Simulation summary

1. orthorhombic Cd7S4Te3 (Imm2): HSE unit cell volume (28 atoms) 821.8 Å³